Calculated properties

We ran r²SCAN on PdPt6Al (P4/mmm) and found that its reflectivity at 450 nm is 63 %, its reflectivity at 550 nm is 69 %, its reflectivity at 633 nm is 69 % and its reflectivity at 650 nm is 70 %.

We ran r²SCAN on Ca2YbB2O6 (C2/m) and found that its reflectivity at 450 nm is 10 %, its reflectivity at 550 nm is 8 %, its reflectivity at 633 nm is 7 % and its reflectivity at 650 nm is 8 %.

We ran r²SCAN on PdTi2N (R3m) and found that its reflectivity at 450 nm is 48 %, its reflectivity at 550 nm is 50 %, its reflectivity at 633 nm is 58 % and its reflectivity at 650 nm is 58 %.

We ran r²SCAN on AuYO (P4/nmm) and found that its reflectivity at 450 nm is 48 %, its reflectivity at 550 nm is 55 %, its reflectivity at 633 nm is 51 % and its reflectivity at 650 nm is 50 %.

When Ga2Ni4Ca (P42/mnm) is calculated with r²SCAN, the reflectivity at 450 nm is 51 %, the reflectivity at 550 nm is 60 %, the reflectivity at 633 nm is 63 % and the reflectivity at 650 nm is 63 %.

We ran r²SCAN on LaMnNiGe2 (I-4m2) and found that its reflectivity at 450 nm is 47 %, its reflectivity at 550 nm is 48 %, its reflectivity at 633 nm is 47 % and its reflectivity at 650 nm is 47 %.

When Sc3GeN (P4/mbm) is calculated with r²SCAN, the reflectivity at 450 nm is 37 %, the reflectivity at 550 nm is 35 %, the reflectivity at 633 nm is 36 % and the reflectivity at 650 nm is 38 %.

When Rh5VMg4 (P4/mmm) is calculated with r²SCAN, the reflectivity at 450 nm is 53 %, the reflectivity at 550 nm is 56 %, the reflectivity at 633 nm is 57 % and the reflectivity at 650 nm is 58 %.